{"compound": "TlGaPBi", "space_group": "No. 9", "method": "MACE-MPA-0 (machine-learned potential)", "cell volume V (16 atoms) [Å³]": 477.9}
{"compound": "Ba2AsBr", "space_group": "R-3m", "method": "DFT-PBE", "cell volume V (hexagonal axes) [Å³]": 473.8, "number of atoms in the cell": 12}